{"formula": "Be2GeSiP4", "sg": "I-4", "xc": "r2SCAN", "cell volume [Å³]": 273.3, "number of atoms in the cell": 16}
{"formula": "SrPbBi2", "sg": "P4/mmm", "xc": "r2SCAN+SOC", "cell volume [Å³]": 130.2, "number of atoms in the cell": 4}
{"formula": "GaAlSb2", "sg": "P3m1", "xc": "LDA", "cell volume V [Å³]": 112.3, "number of formula units Z": 1}
{"formula": "LaLuO3", "sg": "R-3", "xc": "PET-OMat-S+D3(BJ) (machine-learned potential)", "unit cell volume (hexagonal axes) [Å³]": 457.2, "number of atoms in the cell": 30, "volume per atom [Å³]": 15.24}
{"formula": "Mg4IrCu3", "sg": "P4/mmm", "xc": "r2SCAN", "cell volume V [Å³]": 120.3, "number of formula units Z": 1}
{"formula": "Li2HfTiRh2Sn2", "sg": "P-4m2", "xc": "r2SCAN", "unit-cell volume (8 atoms) [Å³]": 127.3}
{"formula": "HgCdAt4", "sg": "P-4m2", "xc": "r2SCAN+rVV10", "conventional cell volume [Å³]": 259.7, "number of formula units Z": 1}
{"formula": "Ir3PdGeSi3", "sg": "Pm", "xc": "PBE", "unit-cell volume [Å³]": 121.1, "number of atoms in the cell": 8}
{"formula": "TiNbCo4", "sg": "R-3m", "xc": "PBEsol", "volume of the conventional unit cell (hexagonal axes) [Å³]": 429.8, "number of atoms in the cell": 36}
{"formula": "CuHg2TlTe4", "sg": "Cm", "xc": "r2SCAN", "unit cell volume (Z = 2) [Å³]": 534.3}
{"formula": "CoBe3Zn2", "sg": "R-3m", "xc": "r2SCAN", "cell volume (hexagonal axes, 18 atoms) [Å³]": 180.5}
{"formula": "TlF", "sg": "Fm-3m", "xc": "rev-vdW-DF2", "volume of the unit cell [Å³]": 175.7, "number of formula units Z": 4}
{"formula": "K2Mn2(SeO3)3", "sg": "R3m", "xc": "r2SCAN+U", "cell volume V (hexagonal axes, Z = 3) [Å³]": 735.4, "volume per atom [Å³]": 15.32}
{"formula": "Al2InGaAsSb3", "sg": "Amm2", "xc": "vdW-DF2", "unit-cell volume [Å³]": 520.5, "number of formula units Z": 2}
{"formula": "Zr5SnN6", "sg": "C2/m", "xc": "PBEsol", "volume of the unit cell [Å³]": 294.2, "number of atoms in the cell": 24, "volume per atom [Å³]": 12.26}
{"formula": "Fe5Co4Ge", "sg": "C2/m", "xc": "PBEsol", "volume of the unit cell [Å³]": 222.1, "number of formula units Z": 2}
{"formula": "GdFe3Si2", "sg": "P6/mmm", "xc": "r2SCAN", "conventional cell volume [Å³]": 87.12, "number of formula units Z": 1}
{"formula": "Ba2CdS3", "sg": "Pnma", "xc": "BLYP", "unit cell volume (24 atoms) [Å³]": 729.1, "volume per atom [Å³]": 30.38}
{"formula": "CsSr2AsCl2", "sg": "P-6m2", "xc": "r2SCAN", "unit cell volume (Z = 1) [Å³]": 206.9, "volume per atom [Å³]": 34.49}
{"formula": "AlGeTaO6", "sg": "P42nm", "xc": "r2SCAN+U", "unit cell volume [Å³]": 179.3, "number of formula units Z": 2}
{"formula": "Ti2W5", "sg": "C2/m", "xc": "r2SCAN", "conventional cell volume [Å³]": 223.9, "number of atoms in the cell": 14}
{"formula": "LaNiIrO6", "sg": "P312", "xc": "r2SCAN+U", "cell volume V [Å³]": 117.1, "number of atoms in the cell": 9, "volume per atom [Å³]": 13.01}
{"formula": "Ce2GaAl4Si", "sg": "Amm2", "xc": "MS0", "unit-cell volume (16 atoms) [Å³]": 311.4, "volume per atom [Å³]": 19.46}
{"formula": "MgAuSb", "sg": "F-43m", "xc": "r2SCAN", "cell volume V (Z = 4) [Å³]": 271.8}